Calculated properties

Calculations on AlB2-type niobium diboride (P6/mmm) with DFT (PBE) yield a unit cell volume of 27.81 Å³ and a number of atoms in the cell of 3. Calculations on HfNi₄Si₄Ti₃ (P4̄3m) with DFT (PBEsol) yield a unit cell volume of 172.9 Å³ and a number of formula units Z of 1. Calculations on Br₅ClRb₂Zr (I4mm) with hybrid DFT (HSE06) yield a unit-cell volume of 637.3 Å³ and a number of atoms in the cell of 18. Calculations on CdI2-type tin diselenide with r2SCAN+rVV10 yield a cell volume of 78.98 Å³ and a number of formula units Z of 1. With hybrid DFT (HSE06), we obtain for AuGaNi₂ (Fm3̄m) a volume of the unit cell (Z = 4) of 208.5 Å³ and a volume per atom of 13.03 Å³. Calculations on monoclinic gallium telluride with rev-vdW-DF2 yield a volume of the conventional unit cell of 731.6 Å³ and a number of atoms in the cell of 24. Calculations on HfO₅W (Pm) with DFT-LDA yield a unit cell volume of 91.93 Å³ and a number of atoms in the cell of 7. With DFT-LDA, we obtain for Ga₂PSb (R3m) a unit cell volume (hexagonal axes) of 567.5 Å³, a number of atoms in the cell of 24 and a volume per atom of 23.65 Å³. Calculations on r-boron nitride (R3m) with GFN1-xTB (tight binding) yield a unit cell volume (hexagonal axes) of 55.45 Å³, a number of formula units Z of 3 and a volume per atom of 9.242 Å³. Calculations on CrK₃Pu₂Te₆ (C2/m) with r2SCAN+rVV10 yield a unit cell volume of 822.0 Å³ and a number of atoms in the cell of 24. With DFT (PBEsol), we obtain for Br₄K₂Te (I4/mmm) a unit-cell volume of 491.5 Å³ and a number of atoms in the cell of 14. With DFT (r2SCAN), we obtain for BiRh₂Si₃ (R3̄m) a unit-cell volume (hexagonal axes) of 324.2 Å³, a number of formula units Z of 3 and a volume per atom of 18.01 Å³.